When RbAg3GeS4 in P21/m is calculated with r²SCAN+rVV10, the formation energy is -0.48 eV/atom.

When Sn3As4 in P-43m (3 GPa) is calculated with DFT (LDA), the CBM effective mass is 0.23 m_0.

We ran DFT-r2SCAN on Co4NiGa5 in P4/mmm and found that its bulk modulus is 181 GPa.

When In4Se3S2 in C2/m is calculated with r²SCAN+rVV10 (remark: without LO-TO splitting), the highest optical phonon frequency at Γ is 259 1/cm.

We ran r²SCAN+rVV10 on cubic ZnTe (temperature: 300 K) and found that its percentage ratio of third-order to harmonic forces under classical thermal sampling is 22, its four-phonon percentage of the total scattering rate of heat-carrying phonons is 26 and its coherences' conductivity κC as a percentage of total lattice thermal conductivity is 1.

We ran Stillinger-Weber (force field) on Cd5ZnS5Se in P3m1 and found that its bulk modulus is 63 GPa.

When NbNiNO in P4/nmm is calculated with DFT-r2SCAN, the a-axis lattice constant is 3.248 Å, the c-axis lattice parameter is 7.110 Å, the theoretical density is 8.039 g/cc and the mean nearest-neighbour (NN) spacing is 2.137 Å.

We ran DFT-r2SCAN on Ti2NiIrCu2Ga2 in P-4m2 and found that its small-sphere absorption in water over the 400–700 nm range is 11 μm²/μm³ and its small-sphere absorption in water over the 700–1350 nm range is 4.5 μm²/μm³.

When VTe in P4/nmm is calculated with r²SCAN+rVV10, the energy above the convex hull is 307 meV per atom, the E_coh per atom is 4.05 eV/atom, the theoretical density is 5.83 g/cc and the formation enthalpy with spin-orbit coupling is -0.319 eV/atom.

When a (10-2) slab of CsTeSe3 in P21/c is calculated with r²SCAN+rVV10, the VBM depth below vacuum is 3.53 eV.

When Lu3Zr4Pd4 in I4/mmm is calculated with DFT-r2SCAN, the formation energy is -0.58 eV/atom.

When SrBr2 in Pnma is calculated with r²SCAN+rVV10, the ⟨V_Bader⟩(Sr) is 19.5 Å3 and the ⟨V_Bader⟩(Br) is 40.4 Å3.

When ilmenite-type MnSnO3 in R-3 is calculated with Boltzmann equation in r²SCAN+U (remark: without scattering by spins), the r2SCAN+U anisotropy ratio (max/min) of the lattice thermal conductivity at room temperature is 1.33, the lattice thermal conductivity along the least conductive direction at room temperature (r2SCAN+U) is 7.04 W m⁻¹ K⁻¹ and the orientation-averaged phonon thermal conductivity at room temperature from r²SCAN+U Boltzmann transport calculations is 8.58 W m⁻¹ K⁻¹.

When Fr2Zn3S4 in Ibam is calculated with r²SCAN+rVV10, the closest Zn–S contact distance is 2.32 Å and the closest Fr–S contact distance is 3.58 Å.

We ran DFT-r2SCAN on copper containing dissolved strontium at 900 kelvin and found that its Gibbs free energy of grain boundary segregation is -1.94 eV, its grain boundary segregation energy for the lowest-energy site is -2.33 eV and its volume increase per atom of solute in solid solution is 20.6 Å3.

When the C(N) defect in ordered Ga0.75Al0.25N in P-43m (in the growth limit that most favours this defect) is calculated with r²SCAN with HSE06 band edges (remark: further charges may be stable), the charge-state 0 formation energy (EF at the VB maximum) is 2.87 eV and the charge-state -1 formation energy (EF at the VB maximum) is 4.14 eV.